DFT results

## VLiNa2Br6 [R3, #146]
r²SCAN+U+rVV10 results
hull distance: 41 meV atom⁻¹
theoretical density: 3.75 g/cc

## HfY14CaON15 [Pmma, #51]
r²SCAN+rVV10 results
modulus of rigidity: 131 GPa
elastic modulus (E): 313 GPa

## B19 TiAu [Pmma], at 600 K
r²SCAN results
frequency below which phonons contribute 50% of κL: 53 cm-1
frequency below which phonons contribute 90% of κL: 172 cm-1

## ScAlO3 (001)/CuAlS2 (110) heterostructure
r²SCAN+rVV10 with HSE06 band edges results
valence-band edge of the film above that of the substrate: -2.14 eV
conduction-band edge of the film above that of the substrate: 1.26 eV

## Ruddlesden-Popper barium orthostannate, start: r²SCAN
G0W0 from r²SCAN results
lowest direct QP gap from one-shot GW starting from r2SCAN: 5.18 eV
minimum direct gap minus fundamental gap from G0W0 on top of r2SCAN: 0.37 eV

## ScAc2Rb3S6 [C2/m, #12]
r²SCAN+rVV10 results
hull distance: 42 meV atom⁻¹
E_coh per atom: 4.83 eV/atom
theoretical density: 4.42 g/cc
formation energy E_f calculated with spin–orbit coupling (SOC): -2.088 eV/atom

## YMg3Ag4 [P4/mmm]
r²SCAN results
electric field gradient (EFG) Vzz at yttrium nuclei: -1.35 ×10²¹ V/m²
asymmetry parameter η of the Y EFG tensor: 0.00
electric field gradient (EFG) Vzz at silver nuclei: 0.73 ×10²¹ V/m²
asymmetry parameter η of the Ag EFG tensor: 0.28

## CoZrSc4 [P4/mmm, #123]
r²SCAN results
mean Bader effective charge QB of Sc: 0.98 e
mean Bader effective charge QB of Zr: -1.62 e
mean Bader effective charge QB of Co: -2.29 e

## beta-AlGaO3, Mg_{Ga}, defect formation energy minimized over growth conditions
r²SCAN with HSE06 band edges results
remark: further charges may be stable
formation energy at the VBM for charge state 0: 2.10 eV
formation energy at the VBM for charge state -1: 3.66 eV

## AlGaNi2Mg4 [P-6m2, #187]
r²SCAN results
average volume per atom: 16.6 Å^3/atom

## ZrMnCuS4 [Imma, #74]
r²SCAN results
modulus of rigidity: 28.9 GPa
elastic modulus (E): 77.6 GPa
Poisson ratio: 0.34
theoretical density: 4.17 g/cc
B: 81.6 GPa
universal anisotropy index A^U: 1.1

## rutile-type PdF2 [P42/mnm], at 300 K
r²SCAN results
intragrain lattice thermal conductivity along a for a grain size of 100 nm: 6.5 W m⁻¹ K⁻¹
phonon thermal conductivity in the b direction inside one 100 nm grain: 6.5 W m⁻¹ K⁻¹
single-grain lattice thermal conductivity κl (c axis, 100 nm grain): 10 W m⁻¹ K⁻¹

## Ni4Co3Fe2 [C2/m, #12], (100) face, 10.0 Å slab
r²SCAN results
work function Φ: 4.30 eV

## Cu2HgGeSe3Te [Cm]
optB88-vdW results
density of states N(E) averaged over approximately EF ± 0.4 eV: 0.154 states/eV per atom

## SnIrY [P-62m, #189]
r²SCAN results
remark: metallic, and in good metals electrons carry most of the heat
B/G ratio: 2.92
speed of longitudinal sound waves: 4.22 km s⁻¹
transverse sound velocity: 2.05 km s⁻¹
mean sound speed: 2.30 km s⁻¹
Debye temperature θD: 248 K
minimum lattice thermal conductivity κ_min: 0.61 W m⁻¹ K⁻¹

## IrPrGe [Pnma, #62]
r²SCAN results
unscreened Drude plasma energy: 2.34 eV
minimum unscreened plasma energy over polarizations: 2.11 eV
position of the lowest plasmon resonance: 15.90 eV
percentage of solar radiation absorbed by an opaque slab: 50 %
luminous transmittance T_lum for a 10 nm thin film: 28 %
width of the hyperbolic region: 0.00 eV

## magnesium oxide (MgO) [Fm-3m, #225], Ga_{Mg}-Li_{Mg} pair
HSE results
remark: shallow levels aren't counted
highest thermodynamically stable charge state: 1 e
minimum stable defect charge q: -2 e

## AlLa3S6 [Cmc2_1, #36]
r²SCAN+rVV10 results
remark: without LO-TO splitting
highest optical phonon frequency at Γ: 448 cm-1

## Bi6Ca8Sr [R-3, #148]
r²SCAN+rVV10 results
minimum Ca–Bi interatomic distance: 3.11 Å
minimum Sr–Bi interatomic distance: 3.50 Å

## TaVPt2 [P4/mmm]
r²SCAN results
plasma energy ħω_p: 4.56 eV
root mean square (RMS) electron velocity on the Fermi surface: 4.18 ×10⁵ m/s
ρ0 × λ: 11.6 ×10⁻¹⁶ Ω m²
smallest intraband plasma frequency: 4.20 eV
plasma frequency along the direction where it is highest: 5.20 eV
resistivity × MFP along the best axis: 11.2 ×10⁻¹⁶ Ω m²

## pyroxene LiGe2VO6
r²SCAN+U results
number of 2p electrons per oxygen atom in filled states: 5.1
band center ε_2p − E_VBM of occupied O states: -4.22 eV

## Sn2GeBr6 [P-3m1, #164]
r²SCAN+rVV10 results
hull distance: 51 meV atom⁻¹
E_coh per atom: 2.90 eV/atom
theoretical density: 4.52 g/cc
formation energy E_f calculated with spin–orbit coupling (SOC): -0.682 eV/atom

## Hg4CdSe2S3 [C2, #5]
GGA-PBEsol results
formation energy: -0.26 eV/atom

## C11H8AgN3O3S [P-1, #2]
r²SCAN+rVV10 results
mean Bader effective charge QB of Ag: 0.63 e
mean Bader effective charge QB of C: 0.20 e
mean Bader effective charge QB of O: -1.33 e
mean Bader effective charge QB of N: -0.98 e
mean Bader effective charge QB of H: 0.12 e
mean Bader effective charge QB of S: 3.16 e